With r2SCAN+rVV10, we obtain for Cmc21 MoP2(010) on F-43m BP(100) a minimum interfacial distance of 1.96 Å.